DFT results

Crystal	Symmetry	Functional	Result
orthorhombic CrLaMg₂N₄	Pmn2₁, No. 31	r2SCAN meta-GGA	avg. Bader charge (La) 1.88 e; avg. Bader charge (Mg) 1.69 e; avg. Bader charge (Cr) 1.76 e; avg. Bader charge (N) -1.75 e
monoclinic CrO₁₂P₄	C2/c, No. 15	r2SCAN+U	avg. Bader charge (Cr) 2.14 e; avg. Bader charge (P) 3.87 e; avg. Bader charge (O) -1.47 e
Gd3AuO6	P-1	r2SCAN meta-GGA	avg. Bader charge (Gd) 2.15 e; avg. Bader charge (Au) 1.11 e; avg. Bader charge (O) -1.26 e
V3OF7	C2221	r2SCAN+U	avg. Bader charge (V) 2.07 e; avg. Bader charge (O) -1.00 e; avg. Bader charge (F) -0.75 e
monoclinic LiPa₅S₈	C2, No. 5	r2SCAN meta-GGA	avg. Bader charge (Li) 0.91 e; avg. Bader charge (Pa) 1.92 e; avg. Bader charge (S) -1.31 e
Gd2YNiPt2Sn3	Amm2	r2SCAN meta-GGA	avg. Bader charge (Gd) 1.58 e; avg. Bader charge (Y) 1.73 e; avg. Bader charge (Ni) -0.74 e; avg. Bader charge (Pt) -1.75 e; avg. Bader charge (Sn) -0.22 e
tetragonal IrPt₂Ti	P4/mmm, No. 123	r2SCAN meta-GGA	avg. Bader charge (Ti) 1.68 e; avg. Bader charge (Ir) -0.50 e; avg. Bader charge (Pt) -0.59 e
cubic AlCoIrNb	F4̄3m, No. 216	r2SCAN meta-GGA	avg. Bader charge (Nb) 1.33 e; avg. Bader charge (Co) -0.41 e; avg. Bader charge (Ir) -2.79 e; avg. Bader charge (Al) 1.87 e